Computed values

formula & space group & functional & result \\
\hline
Al$_2$Sn$_2$O$_7$ & C2/c & r2SCAN+rVV10 & unit cell volume (44 atoms) 561.4 Å³ \\
MnFe$_{11}$Co$_4$Pd$_2$Ni$_2$ & I4mm & PET-OMat-S (machine-learned potential) & unit cell volume (Z = 2) 478.9 Å³; volume per atom 11.97 Å³ \\